Computed values

- WMn2Ga (Fm-3m, cubic): DFT-PBEsol softest optical mode frequency at q = 0 (negative if unstable) 156.4 1/cm
- ScNbNi6 (Pmm2, orthorhombic): DFT-r2SCAN zz component of the Sc electric-field-gradient tensor in its principal axis system -0.57 ×10²¹ V/m², Sc quadrupolar asymmetry parameter η_Q 0.22, size of the Sc NMR quadrupolar coupling C_Q 3.03 MHz, highest Sc NQR frequency 0.646 MHz, zz component of the Nb electric-field-gradient tensor in its principal axis system -2.76 ×10²¹ V/m², Nb quadrupolar asymmetry parameter η_Q 0.47
- non-crystalline Ge0.46Se0.31Ga0.12As0.11: r2SCAN+rVV10 (remark: a learned potential made the glass; this method failed its lab check; its conductivities tend to be low) vibrational thermal conductivity at 100 K in the Allen–Feldman model 0.220 W/(m·K), vibrational thermal conductivity at 150 K in the Allen–Feldman model 0.241 W/(m·K), vibrational thermal conductivity at 200 K in the Allen–Feldman model 0.250 W/(m·K), vibrational thermal conductivity at 250 K in the Allen–Feldman model 0.254 W/(m·K), vibrational thermal conductivity at 400 K in the Allen–Feldman model 0.260 W/(m·K), vibrational thermal conductivity at 500 K in the Allen–Feldman model 0.261 W/(m·K)
- CrMn3N (Pmn21): DFT-r2SCAN net magnetic moment μ 0.05 Bohr magnetons per atom
- Al10Si2O19 (Pm, monoclinic): DFT-r2SCAN second-order elastic constant C44 84.6 GPa, second-order elastic constant C55 68.3 GPa, second-order elastic constant C66 58.9 GPa, second-order elastic constant C15 9.4 GPa, second-order elastic constant C25 12.3 GPa, second-order elastic constant C35 23.9 GPa
- tribarium tungstate (P-1, triclinic): DFT-r2SCAN m_h at 7° to the (100) plane normal 2.1 m_e, hole effective mass at 12° from the normal to the ab plane 9.6 m_e, effective mass of holes at 13° to the b-axis 12 m_e
- GdRu2SiC (Cmcm, orthorhombic): DFT-r2SCAN Gd 5d electron count per atom (filled states) 2.1, Gd 4f electron count per atom (filled states) 7.1, occupied Gd 4f band center relative to the Fermi level -4.92 eV, Ru 4d electron count per atom (filled states) 7.3, occupied Ru 4d band center relative to the Fermi level -2.98 eV, Si 3p electron count per atom (filled states) 2.7
- zirconium germanate (I41/amd, tetragonal), (001) in-plane biaxial strain of -0.5%: DFT-PBEsol ΔE vs. the undeformed cell 0.634 meV/atom, average in-plane stress (tensile positive) -1.735 GPa
- Sc3GeC (Pm-3m, cubic): TPSS average volume per atom 17.4 Å^3/atom
- V2IrSi (Immm, orthorhombic): DFT-r2SCAN V 3d electron count per atom (filled states) 4.0, occupied V 3d band center relative to the Fermi level -2.01 eV, Ir 5d electron count per atom (filled states) 8.0, occupied Ir 5d band center relative to the Fermi level -4.27 eV, Si 3p electron count per atom (filled states) 3.0, occupied Si 3p band center relative to the Fermi level -4.92 eV
- CaZnSi3O8 (P-1, triclinic): DFT-r2SCAN size of the Zn NMR quadrupolar coupling C_Q 16.0 MHz, highest Zn NQR frequency 4.33 MHz
- TlAlO2 (R32, rhombohedral), carriers: electrons: PBEsol, with the gap widened to HSE06's ion-clamped dielectric constant (E_g increased to the HSE06 value) 4.9, total (electronic + ionic) dielectric constant with the gap shifted to that of HSE06 32.8
- Tl2AcSbTe4 (P2/m, monoclinic): r2SCAN+rVV10 shifted to the HSE06 gap long-wavelength refractive index 3.83, electronic dielectric constant 14.6, refractive index at 589 nm 5.71, static electronic birefringence 0.098, refractive-index anisotropy at 589 nm 0.257, direct optical absorption onset E_onset at 1 μm⁻¹ 1.35 eV
- K2PO4 (P21/c): DFT-r2SCAN average volume per atom 15.5 Å^3/atom
- cubic yttrium oxyfluoride (F-43m, cubic), free carriers (electrons): HSE06+SOC S (300 K, doping 1e+18 cm⁻³) -674 uV/K, S (300 K, doping 1e+19 cm⁻³) -476 uV/K, S (300 K, doping 1e+20 cm⁻³) -281 uV/K, S (300 K, doping 1e+21 cm⁻³) -112 uV/K
- K3BAs2 (C2/c, monoclinic), (110) surface, top layer As, then K, from the bulk band edges: DFT-HSE06 surface electron affinity 1.81 eV
- Sr2ZnSb2 (Cmc21, orthorhombic): r2SCAN+rVV10 m_e*[100] 0.13 m_e, electron m* (∥ c) 0.66 m_e, electron effective mass along [010] 1.1 m_e
- Li4ErTm3Te8 (R-3m, rhombohedral): r2SCAN+rVV10 shifted to the HSE06 gap ordinary index n_o at 589 nm (E ⊥ c) 3.19, index of refraction along c at a wavelength of 589 nm 2.93
- In2As (P-3m1, trigonal): r2SCAN+rVV10 zz component of the In electric-field-gradient tensor in its principal axis system -3.51 ×10²¹ V/m², In quadrupolar asymmetry parameter η_Q 0.00, size of the In NMR quadrupolar coupling C_Q 65.5 MHz, highest In NQR frequency 10.9 MHz, zz component of the As electric-field-gradient tensor in its principal axis system 3.35 ×10²¹ V/m², As quadrupolar asymmetry parameter η_Q 0.00
- Sr4IrSn (C2/c): DFT-r2SCAN calculated E_g^SOC 0.00 eV
- MgZn2Ga3 (R-3m, rhombohedral): DFT-r2SCAN Ga–Ga nearest-neighbor distance 2.69 Å, Zn–Zn nearest-neighbor distance 2.71 Å, Mg–Ga nearest-neighbor distance 2.91 Å
- Ru6PtPd (Fm-3m, cubic): PET-OMat-S (machine-learned potential) isotropic aggregate V_P 6.098 km s⁻¹, transverse sound velocity v_t of the polycrystalline aggregate 3.536 km s⁻¹, Debye temperature from elastic wave velocities 483.3 K
- Cs2SrTe2 (Ibam, orthorhombic): DFT-r2SCAN density ρ 3.71 g/cm3, E_hull (compound itself excluded from the hull) 75 meV/atom, E_coh 3.03 eV per atom
- CaMg2Rh3O8 (R3m): DFT-r2SCAN Ca 3d PDOS at E_F (states/eV/Ca atom) 0.014, Rh 4d PDOS at E_F (states/eV/Rh atom) 0.26, O 2p PDOS at E_F (states/eV/O atom) 0.050
- Hf3Mn2Fe (P4/mmm, tetragonal): DFT-r2SCAN modulus of the Mn atomic spin moment with SO coupling 2.96 Bohr magnetons, modulus of the Fe atomic spin moment with SO coupling 1.28 Bohr magnetons
- FeAl2 (Fddd, orthorhombic): r2SCAN shifted to the HSE06 gap index of refraction along a at a wavelength of 589 nm 4.75, refractive index n along [010] at λ = 589 nm 5.37, index of refraction along c at a wavelength of 589 nm 4.95 [experimental value: FeAl2 (P-1): refractive index 1.74 (at 515 nm, interference layer reflectometry)]
- BeCd2ZnTe4 (R3m, rhombohedral): DFT-r2SCAN (remark: doubtful) c-axis lattice thermal conductivity at 300 K 2.727 W/(m·K)
- RaCmCl5 (C2/c, monoclinic): r2SCAN+rVV10 zz component of the Ra electric-field-gradient tensor in its principal axis system 8.21 ×10²¹ V/m², Ra quadrupolar asymmetry parameter η_Q 0.61
- AgCuSn (Cc): DFT-HSE06 average DOS within approximately ±0.2 eV of the Fermi level 0.229 states/eV per atom
- Ag2S (Cmcm): r2SCAN, of the electrons alone, at long wavelengths refractive index anisotropy (Δn) 0.287, n 3.009 [experimental value: Ag2S (P21/c): refractive index 3.55 (at 589 nm, only one index listed)]
- YRhO3 (Pnma, orthorhombic): DFT-r2SCAN hole effective mass along b 1.7 m_e, a-axis hole effective mass 2.9 m_e, m*_h,∥c 3.9 m_e
- AlSc3O6 (R3, rhombohedral): DFT (LDA) (remark: doubtful: it includes the strain energy of another functional's geometry) E_f -3.74 eV per atom